Zn<sub>5</sub>Al<sub>2</sub>S<sub>8</sub> (space group I-4m2), at 300 K
functional: DFT (r2SCAN)
third- to second-order force ratio F<sub>3</sub>/F<sub>2</sub> in percent at classical thermal displacements: 19
Γ<sub>4ph</sub> as a percentage of Γ<sub>total</sub> for heat-carrying phonons: 8
off-diagonal contribution to lattice thermal conductivity in percent: 1

MnAs<sub>2</sub>S<sub>4</sub> (space group C2/m), at 300 K
functional: r2SCAN+rVV10
third- to second-order force ratio F<sub>3</sub>/F<sub>2</sub> in percent at classical thermal displacements: 19
Γ<sub>4ph</sub> as a percentage of Γ<sub>total</sub> for heat-carrying phonons: 7
off-diagonal contribution to lattice thermal conductivity in percent: 13

NaNbO<sub>2</sub> (space group P6<sub>3</sub>/mmc), at 600 K
functional: DFT (r2SCAN)
third- to second-order force ratio F<sub>3</sub>/F<sub>2</sub> in percent at classical thermal displacements: 17
Γ<sub>4ph</sub> as a percentage of Γ<sub>total</sub> for heat-carrying phonons: 11
off-diagonal contribution to lattice thermal conductivity in percent: 2

NiPtGeO<sub>6</sub> (space group P-31c), at 600 K
functional: r2SCAN+U
third- to second-order force ratio F<sub>3</sub>/F<sub>2</sub> in percent at classical thermal displacements: 18
Γ<sub>4ph</sub> as a percentage of Γ<sub>total</sub> for heat-carrying phonons: 6
off-diagonal contribution to lattice thermal conductivity in percent: 6

Cr<sub>2</sub>UO<sub>6</sub> (space group P-31m), at 600 K
functional: r2SCAN+U
third- to second-order force ratio F<sub>3</sub>/F<sub>2</sub> in percent at classical thermal displacements: 19
Γ<sub>4ph</sub> as a percentage of Γ<sub>total</sub> for heat-carrying phonons: 4
off-diagonal contribution to lattice thermal conductivity in percent: 3

SiPN<sub>3</sub> (space group P2<sub>1</sub>), at 600 K
functional: DFT (r2SCAN)
third- to second-order force ratio F<sub>3</sub>/F<sub>2</sub> in percent at classical thermal displacements: 15
Γ<sub>4ph</sub> as a percentage of Γ<sub>total</sub> for heat-carrying phonons: 9
off-diagonal contribution to lattice thermal conductivity in percent: 1

NbOBr<sub>2</sub> (niobium oxide dibromide) (space group C2), at 300 K
functional: r2SCAN+rVV10
third- to second-order force ratio F<sub>3</sub>/F<sub>2</sub> in percent at classical thermal displacements: 18
Γ<sub>4ph</sub> as a percentage of Γ<sub>total</sub> for heat-carrying phonons: 13
off-diagonal contribution to lattice thermal conductivity in percent: 3

Ba3Sc2O5Se (space group P4/mmm), at 600 K
functional: DFT (r2SCAN)
third- to second-order force ratio F<sub>3</sub>/F<sub>2</sub> in percent at classical thermal displacements: 20
Γ<sub>4ph</sub> as a percentage of Γ<sub>total</sub> for heat-carrying phonons: 18
off-diagonal contribution to lattice thermal conductivity in percent: 18